formula  space group  case  theory  remark  result
C10H10CoN12O2  No. 14  -  r2SCAN+rVV10  -  electron DOS effective mass 20 m0; effective DOS Nc (T = 300 K) 2.2e+21 per cm³; separation between the lowest conduction band and the next one of the same spin 0.00 eV; exchange splitting between the conduction band minima of the two spin channels 0.18 eV; hole density-of-states effective mass 18 m0; hole effective density of states (Nv) at 300 K 1.9e+21 per cm³
La3SbN2  Pmmn  (001) surface, ending in Sb over 2 La  r2SCAN meta-GGA  -  computed energy gap at the surface 0.00 eV
Li2O  Fm-3m  -  r2SCAN meta-GGA  -  bulk-to-shear modulus ratio 1.15; longitudinal speed of sound 9.53 km/s; shear sound velocity 6.05 km/s; average sound velocity 6.65 km/s; ΘD 992 K; κL,min 3.0 W/(m K)
tetragonal perovskite potassium manganese trifluoride  No. 140  -  r2SCAN+U  -  ΔEf -3.0 eV/atom
Cs3Sr2US6  No. 12  -  r2SCAN+rVV10 shifted to the HSE06 gap  -  n(589 nm, E ⊥ ab) 2.11; na(589 nm) 2.13; n (E ∥ b, λ = 589 nm) 2.14
Ce3Nd5N8  No. 166  -  r2SCAN meta-GGA  -  plasma frequency ωp 2.15 eV; RMS Fermi velocity 2.73 ×10⁵ m/s; electrical resistivity times electron MFP 35.2 ×10⁻¹⁶ Ω m²; plasma frequency along the direction where it is lowest 1.98 eV; ħω_p (max) 2.23 eV; figure of merit ρλ along the optimal transport axis 32.6 ×10⁻¹⁶ Ω m²
Ba2AgZn3Ga4  No. 115  -  r2SCAN meta-GGA  metallic, and in good metals electrons carry most of the heat  bulk-to-shear modulus ratio 1.86; longitudinal speed of sound 3.76 km/s; shear sound velocity 2.11 km/s; average sound velocity 2.34 km/s; ΘD 248 K; κL,min 0.56 W/(m K)
LaAuCuSn2  No. 129  -  GGA-PBEsol  -  ΔEf -0.6 eV/atom
K4CdAsP  No. 160  -  r2SCAN+rVV10 shifted to the HSE06 gap  -  long-wavelength index of refraction 2.30; high-frequency relative permittivity 5.27; refractive index at 589 nm 2.86; static electronic birefringence 0.590; double refraction for 589 nm light 0.990; photon energy at which the direct absorption coefficient reaches 1 μm⁻¹ 2.06 eV
C15H16IN3O5  No. 2  -  r2SCAN+rVV10  -  n(N 2p) per atom summed over filled states 3.1; occupied N 2p band center relative to the valence band maximum -4.34 eV; n(I 5p) per atom summed over filled states 5.0; occupied I 5p band center relative to the valence band maximum -0.82 eV
Ni2S  No. 15  -  r2SCAN meta-GGA  -  density of states at the Fermi level 0.63 per eV per atom
Na2AgSb  No. 63  holes  HSE06+SOC  -  maximum PF/τ at 300 K with a Seebeck coefficient of at least 100 μV/K in magnitude 6.3 ×10¹⁰ W/(m K² s)
TiWN2  No. 44  -  r2SCAN meta-GGA  -  volume per atom 10 A^3/atom
RbTbS2  No. 166  -  r2SCAN+rVV10  -  elastic stiffness constant C11 95.6 GPa; elastic stiffness constant C12 25.8 GPa; elastic stiffness constant C13 28.1 GPa; elastic stiffness constant C33 85.6 GPa; elastic stiffness constant C44 30.5 GPa; elastic stiffness constant C14 11.6 GPa
MgAl2GeN4  No. 121  holes  r2SCAN+SOC  -  900 K Seebeck coefficient when doped to 1e+18 carriers per cubic centimeter 896 uV/K; 900 K Seebeck coefficient when doped to 1e+19 carriers per cubic centimeter 697 uV/K; 900 K Seebeck coefficient when doped to 1e+20 carriers per cubic centimeter 499 uV/K; 900 K Seebeck coefficient when doped to 1e+21 carriers per cubic centimeter 302 uV/K
BaIr2GaAs  No. 107  -  r2SCAN meta-GGA  -  total e–ph coupling constant 0.18; percentage of the electron-phonon coupling constant λ from the three lowest branches 40 %; superconducting Tc 0.00 K; superconducting critical temperature Tc (anisotropic calculation) 0.00 K; renormalized Sommerfeld coefficient γ0(1 + λep) 2.9 mJ/(K² mol of formula units); sum of the spin-up and spin-down DOS at the Fermi energy 0.20 per eV per atom